Computed values

With r2SCAN+rVV10, we obtain for C15H15FN2OS (space group Cc, No. 9) a cell volume of 1266 Å³ and a number of atoms in the cell of 140. Calculations on LiGaI3 (space group P2_1/m, No. 11) with r2SCAN+rVV10 yield a cell volume (Z = 4) of 672.0 Å³. Calculations on BaInBO3F2 (space group P6_3/m, No. 176) with r2SCAN yield a unit cell volume of 213.2 Å³ and a number of formula units Z of 2. With r2SCAN, we obtain for Bi4Ti3O12 (space group C2/m, No. 12) a unit cell volume (38 atoms) of 491.7 Å³.